DFT results

At the r2SCAN meta-GGA level, YMg2Au2Zn2 (space group R-3m) shows an interband ε2 (0.5 eV) of 79, an interband ε2 (0.75 eV) of 70, an interband ε2 (1 eV) of 32, an interband ε2 (1.25 eV) of 20, an interband ε2 (1.5 eV) of 12 and an interband ε2 (2 eV) of 6.5.
According to r2SCAN meta-GGA, ZnBeSe2 (space group P3m1) has a field gradient Vzz (Zn) of -0.30 ×10²¹ V/m², a field gradient's asymmetry (Zn) of 0.00, a quadrupole coupling size (Zn) of 0.879 MHz, a highest NQR line (Zn) of 0.264 MHz, a field gradient Vzz (Be) of -0.055 ×10²¹ V/m² and a field gradient's asymmetry (Be) of 0.00.
At the HSE06 hybrid DFT level, Sr2V3O9 (space group Cc) shows a calculated least direct gap of 3.24 eV, a density of 4.21 g/cm³ and an energy above competing phases of 0 meV/atom.
At the r2SCAN meta-GGA level, IrAl3 (space group P63/mmc) shows a phonon-limited resistivity at 300 K of 26.0 μΩ cm.
At the r2SCAN meta-GGA level, YNiSi (space group Pnma) shows a vibrational free energy (50 K) of 35 meV/atom, a vibrational free energy (100 K) of 32 meV/atom, a vibrational free energy (200 K) of 16 meV/atom, a vibrational free energy (298 K) of -10 meV/atom, a vibrational free energy (600 K) of -134 meV/atom and a vibrational free energy (1000 K) of -356 meV/atom.
According to r2SCAN+rVV10, C6H5BrN2O (space group P21/c) has a formation energy of -0.17 eV/atom.
According to DFT (PBEsol), ordered In0.2Ga0.8Sb (space group R3m) (external pressure of 3 GPa) has a lowest optical phonon at the zone centre (negative if imaginary) of 25.32 cm⁻¹.
According to r2SCAN meta-GGA, Y2FeCoSi4 (space group Amm2) has a cohesive energy of 5.17 eV/atom and a density of 5.11 g/cm³.
According to HSE06 with spin–orbit coupling, electrons in the conduction band of ScIrSi (space group Pnma) has a Seebeck coefficient at 900 K (doping 1e+18 per cm³) of 2 μV/K, a Seebeck coefficient at 900 K (doping 1e+19 per cm³) of 1 μV/K, a Seebeck coefficient at 900 K (doping 1e+20 per cm³) of -6 μV/K and a Seebeck coefficient at 900 K (doping 1e+21 per cm³) of -63 μV/K.
According to r2SCAN meta-GGA, Pd5PtAl2 (space group I4/mmm) (remark: doubtful: the cell and its end members may not have kept one structure) has an energy of mixing from Pt3Al and Pd3Al in the Pm-3m structure of -4.376 meV/atom.
At the r2SCAN meta-GGA level, Sc5Ru (space group C2/m) shows a log moment slope with log volume of 0.74 and a hydrostatic bulk modulus of 65.9 GPa.
According to r2SCAN meta-GGA, Sr2Pt4AuGe3 (space group P-4m2) has a unscreened plasma energy of free electrons of 4.53 eV, a least unscreened plasma energy over polarisations of 3.21 eV, a lowest plasmon of 13.70 eV, a plasmonic quality −ε1/ε2 at 633 nm of 0.50, a sunlight absorbed by an opaque piece of 39 % and a daylight through a 10 nm film of 37 %.
At the r2SCAN meta-GGA level, Mg5Rh4Cu (space group P4/mmm) shows a unscreened plasma energy of free electrons of 5.69 eV, a least unscreened plasma energy over polarisations of 5.51 eV, a lowest plasmon of 15.08 eV, a plasmonic quality −ε1/ε2 at 633 nm of 0.60, a sunlight absorbed by an opaque piece of 31 % and a daylight through a 10 nm film of 30 %.
According to r2SCAN meta-GGA, Sc3MgIn4 (space group I4/mmm) (remark: the magnetic order is undecided) has a net magnetic moment of 0.12 μB/atom.
At the r2SCAN meta-GGA level, Ca2NiRhSn4 (space group Amm2) shows a states at the Fermi level of 0.38 per eV per atom.
At the r2SCAN meta-GGA level, Ca2NiSi (space group Amm2) shows a resistivity times mean free path along worst axis of 110 ×10⁻¹⁶ Ω m².
At the HSE03 level, ordered Hf0.5Ti0.5ZrO (space group P1) shows a calculated band gap of 0.00 eV.
According to DFT (PBEsol), ordered Mg0.5Hg0.25Zn0.25S (space group I-42m) (remark: without LO-TO splitting) has a highest zone-center phonon frequency of 348 cm-1.
At the r2SCAN meta-GGA level, BaRuAl3 (space group Pm-3m) shows a formation energy of -0.47 eV/atom.
At the r2SCAN meta-GGA level, CaSnZn2O4 (space group P2/m) shows a mean electron effective mass of 0.35 m_e.
According to r2SCAN meta-GGA, Ca2RhZn3 (space group P63/mmc) has a field gradient Vzz (Zn) of -3.21 ×10²¹ V/m², a field gradient's asymmetry (Zn) of 0.99, a quadrupole coupling size (Zn) of 9.47 MHz and a highest NQR line (Zn) of 2.51 MHz.
At the r2SCAN meta-GGA level, Mn2Ni4Zn2C (space group I4/mmm) shows a net magnetic moment of 0.00 μB/atom.
At the r2SCAN+rVV10 level, AgHgTeI (space group R3m) shows an energy above hull of 40 meV/atom, a cohesive energy of 2.16 eV/atom, a density of 6.69 g/cm³ and a formation energy with spin-orbit coupling of -0.194 eV/atom.
According to r2SCAN meta-GGA, a (1 0 1) slab of ErSF (space group P4/nmm) (terminated by S over F, from the bulk band edges) (remark: 4f levels left out) has a surface electron affinity of 4.91 eV.